Calculated properties

r2SCAN+rVV10 run on Na2GeSeCl2 [P21/m] finished: total spin moment = 0.00 μB/formula unit
r2SCAN+rVV10 run on LaYFe2O6 [P4/mmm] (remark: another spin order may be lower) finished: total spin moment = 7.61 μB/formula unit
rev-vdW-DF2 run on PbBiSe2I [R3m] finished: total spin moment = 0.00 μB/formula unit
r2SCAN+rVV10 run on InIrTeS3 [P3m1] finished: total spin moment = 0.00 μB/formula unit